DFT results

Compound; Functional; Remark; Result
monoclinic ScNbO₄(110)/orthorhombic RbO(001) junction, coincidence cell 2; r²SCAN+rVV10; -; "ideal work of separation 0.241 J/m2; shortest nearest-neighbour distance across the interface 3.03 Å; interface dipole barrier 2.06 eV"
orthorhombic HfSi₂(001)/tetragonal CrO₂(100) junction; r²SCAN+rVV10; -; "ideal work of separation 2.89 J/m2; shortest nearest-neighbour distance across the interface 1.64 Å; Φ(film) − Φ(substrate) -2.15 eV"
cubic CoSi₂(110)/orthorhombic Al₄CO₄(110) junction; r²SCAN+rVV10; this method failed a lab check: work of separation; ideal work of separation 0.98 J/m2
hexagonal C(0001)/cubic TiPtGe(110) junction; r²SCAN+rVV10; this method failed a lab check: work of separation; ideal work of separation 0.54 J/m2
Sb(0001)/CoSi(001) (FeSi structure) interface; r²SCAN+rVV10; -; "ideal work of separation 1.11 J/m2; work of adhesion W_ad (at most 2γ_metal) 0.60 J/m2; contact angle 0 degrees; interlayer distance at the interface 2.30 Å"
rhombohedral KNdS₂(101̄1)/cubic Si(110) junction, coincidence cell 3; r²SCAN+rVV10; -; "ideal work of separation 1.04 J/m2; shortest nearest-neighbour distance across the interface 2.10 Å; interface dipole barrier -2.14 eV"
Pb(111)/ZnO(101̄0) (wurtzite structure) interface; r²SCAN+rVV10; this method failed a lab check: a work of adhesion's change between two substrates; "ideal work of separation 0.80 J/m2; work of adhesion W_ad (at most 2γ_metal) 0.80 J/m2; contact angle 44 degrees"
cubic ZrB₁₂(110)/cubic CoSi₂(110) junction; r²SCAN+rVV10; -; "ideal work of separation 3.81 J/m2; shortest nearest-neighbour distance across the interface 2.06 Å; Φ(film) − Φ(substrate) 0.126 eV"